First-principles data

| compound | symmetry | method | result |
|---|---|---|---|
| TiV5C3 | C2/m | r²SCAN | product of resistivity and electron mean free path along the least favourable axis 18.3 ×10⁻¹⁶ Ω m² |
| Hf2CoSb | P2_1/m | r²SCAN | product of resistivity and electron mean free path along the least favourable axis 34.4 ×10⁻¹⁶ Ω m² |
| Mn5Si | Amm2 | r²SCAN | product of resistivity and electron mean free path along the least favourable axis 23.5 ×10⁻¹⁶ Ω m²; degree of transport spin polarisation -5 % |
| NiRh5Pt4 | P4/mmm | r²SCAN | product of resistivity and electron mean free path along the least favourable axis 9.30 ×10⁻¹⁶ Ω m²; degree of transport spin polarisation 6 % |
| LaTiNbIr2 | I-4m2 | r²SCAN | product of resistivity and electron mean free path along the least favourable axis 32.4 ×10⁻¹⁶ Ω m² |
| YCu8In3 | R3m | r²SCAN | product of resistivity and electron mean free path along the least favourable axis 28.1 ×10⁻¹⁶ Ω m² |
| Sc3ZrMn8 | P1 | r²SCAN | product of resistivity and electron mean free path along the least favourable axis 37.8 ×10⁻¹⁶ Ω m²; degree of transport spin polarisation -23 % |
| Y6GeP2Se3 | C2/m | r²SCAN | product of resistivity and electron mean free path along the least favourable axis 27.0 ×10⁻¹⁶ Ω m² |
| Er2Au2In | P4/mbm | r²SCAN | product of resistivity and electron mean free path along the least favourable axis 28.4 ×10⁻¹⁶ Ω m² |
| Sc4RhZn2Al | R-3m | r²SCAN | product of resistivity and electron mean free path along the least favourable axis 20.2 ×10⁻¹⁶ Ω m² |
| TaW4Mo | P21/m | r²SCAN | product of resistivity and electron mean free path along the least favourable axis 11.2 ×10⁻¹⁶ Ω m² |
| Zr3NbC4 | Cmmm | r²SCAN | product of resistivity and electron mean free path along the least favourable axis 15.0 ×10⁻¹⁶ Ω m² |
| Ca2TiPt4Si3 | P-4m2 | r²SCAN | product of resistivity and electron mean free path along the least favourable axis 30.1 ×10⁻¹⁶ Ω m² |
| KYCuS3 | P2_1/m | r2SCAN+rVV10 | product of resistivity and electron mean free path along the least favourable axis 252 ×10⁻¹⁶ Ω m² |
| BaLa4In5 | P4/mmm | r²SCAN | product of resistivity and electron mean free path along the least favourable axis 63.5 ×10⁻¹⁶ Ω m² |
| Y2PdGa2 | P4/mbm | r²SCAN | product of resistivity and electron mean free path along the least favourable axis 30.0 ×10⁻¹⁶ Ω m² |
| V4Si2C | Pbam | r²SCAN | product of resistivity and electron mean free path along the least favourable axis 25.1 ×10⁻¹⁶ Ω m² |
| Y6GaSb2 | P-62m | r2SCAN+rVV10 | product of resistivity and electron mean free path along the least favourable axis 61.8 ×10⁻¹⁶ Ω m²; degree of transport spin polarisation 12 % |
| Pd2AuIn2 | P4/mbm | r²SCAN | product of resistivity and electron mean free path along the least favourable axis 14.4 ×10⁻¹⁶ Ω m² |
| Sr5CaMg6 | Immm | r²SCAN | product of resistivity and electron mean free path along the least favourable axis 18.7 ×10⁻¹⁶ Ω m² |
| Ti4Nb3Pd | Pmmm | r²SCAN | product of resistivity and electron mean free path along the least favourable axis 15.7 ×10⁻¹⁶ Ω m² |
| Pd2TeO6 | P42/mnm | r²SCAN | product of resistivity and electron mean free path along the least favourable axis 80.8 ×10⁻¹⁶ Ω m² |
| Ca2Cu4GaSn3 | P-4m2 | r²SCAN | product of resistivity and electron mean free path along the least favourable axis 15.9 ×10⁻¹⁶ Ω m² |
| Ba2PdPtBi4 | Amm2 | r2SCAN+rVV10 | product of resistivity and electron mean free path along the least favourable axis 66.1 ×10⁻¹⁶ Ω m² |